First-principles data

Q: What does PBEsol give for KAlSeTe (Cc)?
A: The energy relative to the ordered I212121 structure is -12.77 meV/atom.